Comparing methods with experiment: density

FeO(OH) (Pnma): calculated: r2SCAN+U 3.59 g/cm³ | expt.: 4.26 g/cm³ (goethite, X-ray density); 4.37 g/cm³ (goethite, mineral specific gravity); 4.3 g/cm³ (goethite, specific gravity)
KYbO2 (R-3m): calculated: DFT (r2SCAN) 6.59 g/cm³; hybrid DFT (HSE06) 6.656 g/cm³ | expt.: 6.61 g/cm³ (α-NaFeO2 type, X-ray density); 6.54 g/cm³ (α-NaFeO2 type, powder, directly measured, not X-ray density)
KO3I (P21/m): calculated: DFT (r2SCAN) 3.66 g/cm³; DFT (PBEsol) 3.76 g/cm³ | expt.: 3.89 g/cm³ (monoclinic)
paracostibite CoSbS: calculated: DFT (PBEsol) 7.251 g/cm³; r2SCAN+rVV10 7.08 g/cm³; DFT (r2SCAN) 7.01 g/cm³ | expt.: 7.1 g/cm³ (paracostibite, X-ray density from cell); 6.97 g/cm³ (paracostibite, calculated from X-ray cell)
BiRhS (P213): calculated: hybrid DFT (HSE06) 9.871 g/cm³; DFT (PBE) 9.53 g/cm³; DFT (r2SCAN) 9.67 g/cm³ | expt.: 9.88 g/cm³ (pyrite-type derivative, 298 K, X-ray density)
Ge4Sb2Te7 (R-3m): calculated: r2SCAN+rVV10 6.34 g/cm³; r2SCAN+D4 6.31 g/cm³ | expt.: 6.408 g/cm³ (trigonal, calculated from lattice parameters)
CoB (Pnma): calculated: DFT (r2SCAN) 7.67 g/cm³; DFT (LDA) 7.859 g/cm³; DFT (PBE) 7.48 g/cm³ | expt.: 7.25 g/cm³ (orthorhombic); 7.32 g/cm³ (theoretical density); 7.29 g/cm³
Al6(BO3)5F3 (P63/m): calculated: DFT (r2SCAN) 3.29 g/cm³ | expt.: 3.3 g/cm³ (jeremejevite); 3.28 g/cm³ (jeremejevite, calculated from X-ray cell)
CaSO4·2H2O (C2/c): calculated: derived from the RPA on the volume (on r2SCAN's orbitals) 2.338 g/cm³; DFT (r2SCAN) 2.34 g/cm³; r2SCAN+D3 2.38 g/cm³ | expt.: 2320 kg/m³, or 2.32 g/cm³ (natural); 2.3 g/cm³ (selenite (gypsum), 290 K); 2310 kg/m³, or 2.31 g/cm³ (gypsum, 293 K, approximate); 2.317 g/cm³ (gypsum, 298 K)
ganomalite (Ca5Pb9MnSi9O33): calculated: DFT (r2SCAN) 5.67 g/cm³; r2SCAN+U 5.66 g/cm³ | expt.: 5.74 g/cm³ (ganomalite, measured specific gravity)
BaMnO4 (Pnma): calculated: DFT (r2SCAN) 4.67 g/cm³; r2SCAN+rVV10 4.78 g/cm³; hybrid DFT (HSE06) 4.59 g/cm³ | expt.: 4.85 g/cm³ (298 K); 4.851 g/cm³
cotunnite-type ThS2: calculated: DFT (r2SCAN) 7.24 g/cm³; DFT (PBEsol) 7.57 g/cm³; hybrid DFT (HSE06) 7.35 g/cm³ | expt.: 7.3 g/cm³ (pycnometry)
Cs2S3 (Cmc21): calculated: hybrid DFT (HSE06) 3.32 g/cm³; DFT (r2SCAN) 3.42 g/cm³; DFT (PBEsol) 3.633 g/cm³ | expt.: 3.47 g/cm³
delta-U2Ti: calculated: DFT (r2SCAN) 16 g/cm³; DFT (PBE) 15.66 g/cm³ | expt.: 15.2 g/cm³; 15.22 g/cm³
Ce6Si4S17 (P-1): calculated: DFT (r2SCAN) 3.86 g/cm³ | expt.: 3.934 g/cm³ (triclinic, calculated from X-ray cell)
Ca5(HAsO4)2(AsO4)2·4H2O (C2/c): calculated: DFT (r2SCAN) 2.99 g/cm³ | expt.: 3.04 g/cm³ (sainfeldite)